Computed values

ZnGe2O5 (Cmcm) was studied in HSE06, where its conventional cell volume equals 340.8 Å³ and its number of atoms in the cell equals 32.
Within r²SCAN+rVV10, Te8 Y5 (C2/m) is found to have a conventional cell volume (26 atoms) of 924.8 Å³.
Within PBEsol, W2SiGe (P2/m) is found to have a conventional cell volume (4 atoms) of 59.34 Å³.
Ag3PO4 (P-43m) was studied in PBEsol+D3(BJ), where its conventional cell volume equals 109.9 Å³ and its number of formula units Z equals 1.
Within rev-vdW-DF2, Pt1 S1 Sb1 (P2₁3) is found to have a conventional cell volume of 244.0 Å³ and a number of formula units Z of 4.
Ca2MgSeS2 (P3m1) was studied in r2SCAN, where its conventional cell volume equals 132.7 Å³ and its number of atoms in the cell equals 6.
As1 Na1 Sr1 (F4̄3m) was studied in HSE06, where its conventional cell volume (12 atoms) equals 373.9 Å³.
P1 Ta1 (Fm3̄m) was studied in PBEsol, where its conventional cell volume (8 atoms) equals 126.0 Å³ and its volume per atom equals 15.75 Å³.
Within r2SCAN, B20 Li3 Mo4 Nb3 (Immm) is found to have a conventional cell volume (Z = 2) of 518.4 Å³.
Within optB88-vdW, TiMo (Cmmm) is found to have a conventional cell volume of 63.29 Å³ and a number of atoms in the cell of 4.
YCuTe2 (P3m1) was studied in r²SCAN+rVV10, where its conventional cell volume equals 111.0 Å³ and its number of formula units Z equals 1.
Hg1 Rh2 S4 (P3̄m1) was studied in r2SCAN, where its conventional cell volume (Z = 2) equals 292.3 Å³.
Within r2SCAN, RbInO2 (R-3m) is found to have a conventional cell volume (hexagonal axes, 12 atoms) of 187.1 Å³ and a volume per atom of 15.59 Å³.
As2 Ge2 Te5 (P3̄m1) was studied in rev-vdW-DF2, where its conventional cell volume equals 248.5 Å³, its number of atoms in the cell equals 9 and its volume per atom equals 27.61 Å³.
Within mBEEF, Al2 Cd1 Te4 (P4̄2m) is found to have a conventional cell volume (7 atoms) of 233.8 Å³.
Within r2SCAN, UCr2 (Imma) is found to have a conventional cell volume (Z = 4) of 176.5 Å³.
C2 P1 Si1 V4 (P6̄m2) was studied in r²SCAN+D3(BJ)-ATM, where its conventional cell volume (Z = 1) equals 88.20 Å³.
Co2 Ge2 Sr1 (I4/mmm) was studied in PBE, where its conventional cell volume equals 177.6 Å³, its number of formula units Z equals 2 and its volume per atom equals 17.76 Å³.
Within rMS-RPBEl, Mg2Zr2Cd (I4/mmm) is found to have a conventional cell volume (Z = 2) of 222.3 Å³.
Within r2SCAN, Li1 Sm2 Te5 Y1 (P2/c) is found to have a conventional cell volume of 2418 Å³, a number of atoms in the cell of 72 and a volume per atom of 33.58 Å³.
Within r2SCAN, La3AuO6 (P2/m) is found to have a conventional cell volume (Z = 1) of 155.1 Å³.
O8 Sr1 V2 Zr1 (P3̄m1) was studied in HSE06, where its conventional cell volume equals 188.3 Å³ and its number of atoms in the cell equals 12.
Within PBEsol, Ta2Mo (C2/m) (remark: doubtful: it relaxed to a cell whose proportions differ from the given one's by over 8%) is found to have a conventional cell volume of 100.5 Å³, a number of atoms in the cell of 6 and a volume per atom of 16.75 Å³.
Within MACE-MPA-0 (machine-learned potential), As1 O6 Pb1 Sb1 (P312) is found to have a conventional cell volume (9 atoms) of 128.4 Å³.